Simulation summary

4H-SiC(0001) contacted by Ti(0001), with hydrogen in an interstitial site at the interface, 3.05 x 10^14 cm^-2
functional: HSE06
remark: an idealized interface; the same calculation in r2SCAN failed its lab check on Si and Ge
electron Schottky barrier height shift, doped minus undoped: -0.04 eV